Computed values

compound & symmetry & functional & conventional cell volume [Å³] & number of atoms in the cell & volume per atom [Å³] \\
\hline
Co-Pt-Cu compound CoPt₃Cu₄ & P1̄ & PET-OMat-S (machine-learned potential) & 106.9 & 8 & 13.37 \\